Computed values

Formula, Space group, Method, Result
Zr4Co4AlSn, C2/m, MACE-MPA-0 (machine-learned potential), unit cell volume (20 atoms) 333.6 Å³
intermetallic Ag2Au2Sn, #8, PBEsol, unit cell volume 179.4 Å³; number of formula units Z 2
sodium tantalum selenide NaTaSe2, #187, SCAN, unit cell volume (4 atoms) 80.23 Å³
IrAu3, I4/mmm, r²SCAN, cell volume (Z = 2) 132.9 Å³; volume per atom 16.62 Å³
intermetallic SrAg2Al3, #191, PBEsol, conventional cell volume 118.7 Å³; number of atoms in the cell 6
intermetallic V2Ni, #140, PET-OMat-S (machine-learned potential), conventional cell volume 154.3 Å³; number of formula units Z 4
AsClF4, #63, r2SCAN+D4, unit cell volume 421.4 Å³; number of formula units Z 4; volume per atom 17.56 Å³
intermetallic CrFeCo4Al2, #166, PBEsol, "unit cell volume (hexagonal axes, 24 atoms) 267.9 Å³"
MgCu4Sn-type LaMgNi4, -, r²SCAN, volume of the conventional unit cell (Z = 4) 355.0 Å³
wurtzite boron phosphide, -, GFN1-xTB (tight binding), cell volume V 47.93 Å³; number of atoms in the cell 4
LaCu16Zn8Ge7S31Br, #8, B3LYP, conventional cell volume (Z = 2) 2615 Å³; volume per atom 20.43 Å³
iron lead germanide Fe3PbGe2, #187, BEEF-vdW, volume of the unit cell (6 atoms) 102.8 Å³
Sc(HF2)F2, #12, r²SCAN, volume of the unit cell 182.2 Å³; number of atoms in the cell 12
ZrWSe3Te, P3m1, LDA, conventional cell volume (6 atoms) 132.3 Å³; volume per atom 22.05 Å³
VIr2Ga, Fm-3m, r²SCAN, conventional cell volume 224.9 Å³; number of atoms in the cell 16
sodium palladium fluoride Na2PdF, #166, r²SCAN, "volume of the conventional unit cell (hexagonal axes, Z = 3) 179.5 Å³; volume per atom 14.96 Å³"
Al2Co2Ni2CuAg, Cmmm, PBEsol, unit-cell volume 189.7 Å³; number of formula units Z 2; volume per atom 11.85 Å³
C4H7I2NTe2, #9, PBEsol, volume of the conventional unit cell (Z = 4) 1062 Å³
intermetallic V5RhGa2, #115, MACE-MPA-0 (machine-learned potential), unit cell volume (8 atoms) 108.6 Å³
LuY3ZrIn3, P-6c2, r²SCAN, unit cell volume 438.1 Å³; number of atoms in the cell 16
K4Nb3SbO12, R-3m, r²SCAN, "volume of the conventional unit cell (hexagonal axes, 60 atoms) 760.2 Å³"
ordered ZrIBr0.75Cl0.25, #1, r2SCAN+D3(BJ)-ATM, unit-cell volume (12 atoms) 357.1 Å³; volume per atom 29.76 Å³
barium iridium gallium germanide Ba2Ir4GaGe4, #63, r²SCAN, cell volume 903.3 Å³; number of atoms in the cell 44
strontium tin arsenide SrSn2As2, #166, PBEsol, cell volume (hexagonal axes) 406.8 Å³; number of formula units Z 3